{"compound": "HfSiN2", "space_group": "P4/mmm, tetragonal", "method": "r2SCAN+rVV10", "unit cell volume [Å³]": 43.99, "number of formula units Z": 1}
{"compound": "Ir3Si", "space_group": "P4/mmm, tetragonal", "method": "hybrid DFT (HSE06)", "unit cell volume (4 atoms) [Å³]": 53.87, "volume per atom [Å³]": 13.47}
{"compound": "A15 V3As", "space_group": "Pm-3n, cubic", "method": "HSEsol", "unit cell volume [Å³]": 99.94, "number of atoms in the cell": 8}
{"compound": "CoPtPdCu", "space_group": "F-43m, cubic", "method": "EAM (force field)", "unit cell volume [Å³]": 203.7, "number of atoms in the cell": 16}
{"compound": "Tl6SiGeF14", "space_group": "Cmmm, orthorhombic", "method": "DFT (r2SCAN)", "unit cell volume [Å³]": 736.4, "number of atoms in the cell": 44}
{"compound": "ZnWSe4", "space_group": "P2/c, monoclinic", "method": "DFT (PBEsol)", "unit cell volume (Z = 2) [Å³]": 262.3, "volume per atom [Å³]": 21.86}
{"compound": "SnPb2S3", "space_group": "Immm", "method": "DFT (PBEsol)", "unit cell volume (Z = 2) [Å³]": 299.9, "volume per atom [Å³]": 24.99}
{"compound": "FeCo4Ga", "space_group": "C2/m", "method": "DFT (r2SCAN)", "unit cell volume (12 atoms) [Å³]": 137.8, "volume per atom [Å³]": 11.48}
{"compound": "LaAuSi3", "space_group": "P2/m", "method": "DFT (r2SCAN)", "unit cell volume (Z = 2) [Å³]": 201.1, "volume per atom [Å³]": 20.11}
{"compound": "In3Ga4P7", "space_group": "R3m, rhombohedral", "method": "GFN1-xTB (tight binding)", "unit cell volume (hexagonal axes, 42 atoms) [Å³]": 1000}
{"compound": "KCuZnTe2", "space_group": "I-4m2, tetragonal", "method": "DFT (PBE)", "unit cell volume (Z = 2) [Å³]": 280.4}
{"compound": "Cr2SbTe", "space_group": "P-6m2, hexagonal", "method": "DFT (PBEsol)", "unit cell volume (Z = 1) [Å³]": 80.44, "volume per atom [Å³]": 20.11}
{"compound": "Ni3TiTe5", "space_group": "Pm, monoclinic", "method": "r2SCAN+rVV10", "unit cell volume (Z = 4) [Å³]": 805.0}
{"compound": "TaNbMoSi6", "space_group": "P2, monoclinic", "method": "DFT (r2SCAN)", "unit cell volume [Å³]": 126.8, "number of atoms in the cell": 9, "volume per atom [Å³]": 14.09}
{"compound": "BaRu2P2", "space_group": "I4/mmm", "method": "DFT (r2SCAN)", "unit cell volume (Z = 2) [Å³]": 200.7, "volume per atom [Å³]": 20.07}
{"compound": "Ba3Ag3In2", "space_group": "Cmcm, orthorhombic", "method": "DFT (r2SCAN)", "unit cell volume (Z = 4) [Å³]": 1026}